Calculated properties

PtCuPTe2 (Cmc21, #36) was studied in DFT-r2SCAN, where its cell volume V (Z = 4) equals 432.1 Å³.
ZrTa2N (zirconium tantalum nitride) (P4/nmm, #129) was studied in DFT-r2SCAN, where its conventional cell volume (16 atoms) equals 242.7 Å³ and its volume per atom equals 15.17 Å³.
Within DFT-PBE, Ta5NbC6 (tantalum niobium carbide) (C2/m, #12) is found to have a conventional cell volume (24 atoms) of 269.2 Å³.
Within DFT-r2SCAN, Ca2Cu2ZnO2S2 (I4/mmm, #139) is found to have a conventional cell volume (Z = 2) of 262.3 Å³ and a volume per atom of 14.57 Å³.
Within DFT-r2SCAN, palladium(II) metaarsenate (P-31m, #162) is found to have a unit cell volume of 95.13 Å³ and a number of formula units Z of 1.
W2MoSi6 (tungsten molybdenum silicide) (C2/m, #12) was studied in DFT-PBE, where its unit cell volume equals 245.3 Å³, its number of atoms in the cell equals 18 and its volume per atom equals 13.63 Å³.
Within DFT-r2SCAN, CePdBi2 (P4/nmm) is found to have a conventional cell volume of 213.8 Å³ and a number of atoms in the cell of 8.
Within DFT-r2SCAN, Cs2Cd3Te4 (cesium cadmium telluride) (Ibam, #72) is found to have a volume of the conventional unit cell (Z = 4) of 1420 Å³.
Within DFT-r2SCAN, PbSn3Mo4O16 (lead tin molybdenum oxide) (Pm, #6) is found to have a conventional cell volume (Z = 1) of 422.6 Å³ and a volume per atom of 17.61 Å³.
NbPOCl8 (Pnma, #62) was studied in r2SCAN+rVV10, where its unit-cell volume (44 atoms) equals 1127 Å³.
β-Fe2PO5 was studied in PET-OMat-S (machine-learned potential), where its volume of the unit cell (32 atoms) equals 367.3 Å³.
intermetallic CoPt6In (P4/mmm, #123) was studied in DFT (LDA) (remark: not the ground state), where its cell volume V (Z = 1) equals 117.3 Å³.
intermetallic Ta2Sn (I4/mmm, #139) was studied in DFT-r2SCAN, where its unit cell volume (Z = 2) equals 113.8 Å³.
In3Al2As3P2 (R3m) was studied in DFT-r2SCAN, where its cell volume (hexagonal axes) equals 752.3 Å³ and its number of formula units Z equals 3.
α-titanium (P63/mmc, #194) was studied in PBE+SOC, where its unit cell volume equals 34.68 Å³ and its number of atoms in the cell equals 2.
Within MACE-MPA-0 (machine-learned potential), CsCl-type LiTl is found to have a unit cell volume (2 atoms) of 42.10 Å³.